First-principles data

[r2SCAN+rVV10] Sn3As4 in #215: vibrational entropy (50 K) = 42.7 J/(mol K), vibrational entropy (100 K) = 107.1 J/(mol K), vibrational entropy (200 K) = 205.1 J/(mol K), vibrational entropy (298 K) = 270.2 J/(mol K), vibrational entropy (600 K) = 389.2 J/(mol K), vibrational entropy (1000 K) = 477.4 J/(mol K)
[DFT (r2SCAN)] double perovskite NaNd2IrO6: vibrational entropy (50 K) = 18 J/(mol K), vibrational entropy (100 K) = 61 J/(mol K), vibrational entropy (200 K) = 148 J/(mol K), vibrational entropy (298 K) = 221 J/(mol K), vibrational entropy (600 K) = 374 J/(mol K), vibrational entropy (1000 K) = 497 J/(mol K)
[DFT (r2SCAN)] MgCrO4 (magnesium chromate) in #63: vibrational entropy (50 K) = 4.2 J/(mol K), vibrational entropy (100 K) = 21.6 J/(mol K), vibrational entropy (200 K) = 64.2 J/(mol K), vibrational entropy (298 K) = 101.4 J/(mol K), vibrational entropy (600 K) = 186.0 J/(mol K), vibrational entropy (1000 K) = 256.8 J/(mol K)
[r2SCAN+rVV10] BaGa2As2 in #14: vibrational entropy (50 K) = 27.0 J/(mol K), vibrational entropy (100 K) = 74.0 J/(mol K), vibrational entropy (200 K) = 145.0 J/(mol K), vibrational entropy (298 K) = 191.5 J/(mol K), vibrational entropy (600 K) = 276.5 J/(mol K), vibrational entropy (1000 K) = 340.0 J/(mol K)
[DFT (r2SCAN)] BaTe3O7 in #14: vibrational entropy (50 K) = 37 J/(mol K), vibrational entropy (100 K) = 97 J/(mol K), vibrational entropy (200 K) = 200 J/(mol K), vibrational entropy (298 K) = 280 J/(mol K), vibrational entropy (600 K) = 449 J/(mol K), vibrational entropy (1000 K) = 583 J/(mol K)
[DFT (r2SCAN)] Al2CTe in #122: vibrational entropy (50 K) = 6.4 J/(mol K), vibrational entropy (100 K) = 23.6 J/(mol K), vibrational entropy (200 K) = 58.8 J/(mol K), vibrational entropy (298 K) = 87.6 J/(mol K), vibrational entropy (600 K) = 148.4 J/(mol K), vibrational entropy (1000 K) = 197.2 J/(mol K)
[r2SCAN+rVV10] AuI (gold(I) iodide) in #138: vibrational entropy (50 K) = 31.4 J/(mol K), vibrational entropy (100 K) = 58.2 J/(mol K), vibrational entropy (200 K) = 90.0 J/(mol K), vibrational entropy (298 K) = 109.4 J/(mol K), vibrational entropy (600 K) = 144.0 J/(mol K), vibrational entropy (1000 K) = 169.4 J/(mol K); vs lab value: standard entropy 119 J/(mol K) (298 K)
[r2SCAN+rVV10] KCdCl3 (potassium cadmium trichloride) in #62: vibrational entropy (50 K) = 27.0 J/(mol K), vibrational entropy (100 K) = 75.5 J/(mol K), vibrational entropy (200 K) = 147.5 J/(mol K), vibrational entropy (298 K) = 194.0 J/(mol K), vibrational entropy (600 K) = 279.5 J/(mol K), vibrational entropy (1000 K) = 342.5 J/(mol K)
[DFT (r2SCAN)] Na2ZnB6O11 in #15: vibrational entropy (50 K) = 24 J/(mol K), vibrational entropy (100 K) = 82 J/(mol K), vibrational entropy (200 K) = 196 J/(mol K), vibrational entropy (298 K) = 294 J/(mol K), vibrational entropy (600 K) = 534 J/(mol K), vibrational entropy (1000 K) = 756 J/(mol K)
[DFT (r2SCAN)] PtSnSe in Pca21: vibrational entropy (50 K) = 10.8 J/(mol K), vibrational entropy (100 K) = 36.6 J/(mol K), vibrational entropy (200 K) = 78.3 J/(mol K), vibrational entropy (298 K) = 106.2 J/(mol K), vibrational entropy (600 K) = 157.2 J/(mol K), vibrational entropy (1000 K) = 195.0 J/(mol K)
[DFT (r2SCAN)] KNa2AuO2 in #58: vibrational entropy (50 K) = 23.4 J/(mol K), vibrational entropy (100 K) = 64.8 J/(mol K), vibrational entropy (200 K) = 134.4 J/(mol K), vibrational entropy (298 K) = 184.8 J/(mol K), vibrational entropy (600 K) = 282.6 J/(mol K), vibrational entropy (1000 K) = 357.0 J/(mol K)
[r2SCAN+U] Sr3NiPtO6 in #167: vibrational entropy (50 K) = 16 J/(mol K), vibrational entropy (100 K) = 69 J/(mol K), vibrational entropy (200 K) = 176 J/(mol K), vibrational entropy (298 K) = 260 J/(mol K), vibrational entropy (600 K) = 432 J/(mol K), vibrational entropy (1000 K) = 568 J/(mol K)
[DFT (r2SCAN)] MgSbAsO6 in #163: vibrational entropy (50 K) = 5.4 J/(mol K), vibrational entropy (100 K) = 25.2 J/(mol K), vibrational entropy (200 K) = 79.2 J/(mol K), vibrational entropy (298 K) = 133.2 J/(mol K), vibrational entropy (600 K) = 261.0 J/(mol K), vibrational entropy (1000 K) = 369.0 J/(mol K)
[DFT (r2SCAN)] MgCr5S8 in #119: vibrational entropy (50 K) = 17 J/(mol K), vibrational entropy (100 K) = 77 J/(mol K), vibrational entropy (200 K) = 221 J/(mol K), vibrational entropy (298 K) = 336 J/(mol K), vibrational entropy (600 K) = 563 J/(mol K), vibrational entropy (1000 K) = 738 J/(mol K)
[DFT (r2SCAN)] La5Ge2C2 in #55: vibrational entropy (50 K) = 51.3 J/(mol K), vibrational entropy (100 K) = 136.8 J/(mol K), vibrational entropy (200 K) = 256.5 J/(mol K), vibrational entropy (298 K) = 335.7 J/(mol K), vibrational entropy (600 K) = 483.3 J/(mol K), vibrational entropy (1000 K) = 594.9 J/(mol K)
[DFT (r2SCAN)] wolframite-type zinc molybdate (ZnMoO4): vibrational entropy (50 K) = 6.6 J/(mol K), vibrational entropy (100 K) = 27.6 J/(mol K), vibrational entropy (200 K) = 74.4 J/(mol K), vibrational entropy (298 K) = 114.6 J/(mol K), vibrational entropy (600 K) = 202.8 J/(mol K), vibrational entropy (1000 K) = 274.8 J/(mol K); vs lab value: ZnMoO4 (P-1): standard entropy 133.72 J/(mol K)
[r2SCAN+rVV10] Hg3AsSe4Br in P63mc: vibrational entropy (50 K) = 101.7 J/(mol K), vibrational entropy (100 K) = 203.4 J/(mol K), vibrational entropy (200 K) = 337.5 J/(mol K), vibrational entropy (298 K) = 423.0 J/(mol K), vibrational entropy (600 K) = 576.9 J/(mol K), vibrational entropy (1000 K) = 691.2 J/(mol K)
[r2SCAN+rVV10] RbTaCl6 in #15: vibrational entropy (50 K) = 56.0 J/(mol K), vibrational entropy (100 K) = 128.8 J/(mol K), vibrational entropy (200 K) = 235.2 J/(mol K), vibrational entropy (298 K) = 307.2 J/(mol K), vibrational entropy (600 K) = 441.6 J/(mol K), vibrational entropy (1000 K) = 542.4 J/(mol K)
[DFT (r2SCAN)] wurtzite ZnS in P63mc: vibrational entropy (50 K) = 5.8 J/(mol K), vibrational entropy (100 K) = 18.2 J/(mol K), vibrational entropy (200 K) = 41.4 J/(mol K), vibrational entropy (298 K) = 58.4 J/(mol K), vibrational entropy (600 K) = 91.4 J/(mol K), vibrational entropy (1000 K) = 116.4 J/(mol K); vs lab value: ZnS (F-43m): standard entropy 57.7 J/(mol K) (298 K, more stable of two crystalline forms)
[DFT (r2SCAN)] Ti(TeO3)2 in P21/c: vibrational entropy (50 K) = 25.2 J/(mol K), vibrational entropy (100 K) = 65.7 J/(mol K), vibrational entropy (200 K) = 142.2 J/(mol K), vibrational entropy (298 K) = 204.3 J/(mol K), vibrational entropy (600 K) = 338.4 J/(mol K), vibrational entropy (1000 K) = 447.3 J/(mol K)
[DFT (r2SCAN)] BaNbF7 in #11: vibrational entropy (50 K) = 28.8 J/(mol K), vibrational entropy (100 K) = 80.1 J/(mol K), vibrational entropy (200 K) = 168.3 J/(mol K), vibrational entropy (298 K) = 237.6 J/(mol K), vibrational entropy (600 K) = 378.9 J/(mol K), vibrational entropy (1000 K) = 489.6 J/(mol K)
[r2SCAN+U] Na2MnP2O7 (sodium manganese pyrophosphate) in #2: vibrational entropy (50 K) = 23 J/(mol K), vibrational entropy (100 K) = 72 J/(mol K), vibrational entropy (200 K) = 168 J/(mol K), vibrational entropy (298 K) = 244 J/(mol K), vibrational entropy (600 K) = 410 J/(mol K), vibrational entropy (1000 K) = 551 J/(mol K)
[DFT (r2SCAN)] Pr(SO4)Cl in #14: vibrational entropy (50 K) = 13.3 J/(mol K), vibrational entropy (100 K) = 45.5 J/(mol K), vibrational entropy (200 K) = 104.3 J/(mol K), vibrational entropy (298 K) = 149.1 J/(mol K), vibrational entropy (600 K) = 246.4 J/(mol K), vibrational entropy (1000 K) = 329.0 J/(mol K)
[DFT (r2SCAN)] Y2O2(CN2) (yttrium oxycyanamide) in #164: vibrational entropy (50 K) = 5.6 J/(mol K), vibrational entropy (100 K) = 28.0 J/(mol K), vibrational entropy (200 K) = 81.2 J/(mol K), vibrational entropy (298 K) = 126.7 J/(mol K), vibrational entropy (600 K) = 225.4 J/(mol K), vibrational entropy (1000 K) = 306.6 J/(mol K)